DFT results

Formula; Space group; Theory; Real permittivity ε′ at 633 nm; Imaginary part of the dielectric function at 633 nm
PdCa₂Si₃; P6/mmm; r²SCAN; 8.5; 10
Mg3Pd7Si4; C2/m; r²SCAN; -6.4; 19
Sc₆P₂S; P2₁/c; r²SCAN; 2.5; 10
PdNaRbSb₂; Cmcm; r2SCAN+rVV10; 2.2; 19
IrB₃; P6̄m2; r²SCAN; -3.5; 5.5
Zn₃Pt₂Sc₄; P3̄m1; r²SCAN; -8.5; 14
AlFeNi₂; I4/mmm; r²SCAN; 7.8; 16
Ta₂TiGe₂; P4/mbm; r²SCAN; -0.12; 23
HfZrRh; P4/mmm; r²SCAN; 4.4; 26
SnAgPd₂; Fm3̄m; r²SCAN; -5.0; 4.9
Ag₂Yb₃; P4/mbm; r²SCAN; -11; 14
Al₄Au₃ZrLa₂; P4̄m2; r²SCAN; -4.8; 17
TiAuZn4; P6/mmm; r²SCAN; 1.2; 13
AgNiBaP; P4/nmm; r²SCAN; -1.2; 8.8
A15 Ta₃Sb; -; r²SCAN; 5.4; 26
AgAuIn2O4; P-6m2; r²SCAN; 6.3; 0.08